DFT results

* NaPbB5O9 (P21/c), F on O's site, site 4e at 0.33 0.65 0.07, in the growth that favours it most: r²SCAN with HSE06 band edges (remark: further charges may be stable) formation energy E$_{f}$ of the defect with charge +1 for a Fermi level at the top of the valence band -2.26 eV, formation energy E$_{f}$ of the defect with charge 0 for a Fermi level at the top of the valence band 2.16 eV, formation energy E$_{f}$ of the defect with charge -1 for a Fermi level at the top of the valence band 6.91 eV
* VO (vanadium(II) oxide) (Pmmn, #59): r²SCAN+U α$_{V}$/3 (r2SCAN+U, full QHA, 300 K) 8.6 ppm/K, absolute ratio of negative- to positive-Grüneisen mode contributions to thermal expansion at 300 K, calculated with r²SCAN+U 0.00 %
* O9 Sr3 Y4 (R32, #155): HSE06 hybrid DFT theoretical band gap E$_{g}$ 5.0 eV
* Co3 Mo1 Si4 (R3, #146): r2SCAN meta-GGA lattice constant a 6.376 angstrom, unit-cell edge length c 8.014 angstrom, ρ 6.798 g cm⁻³, average distance from each atom to its closest neighbor 2.309 angstrom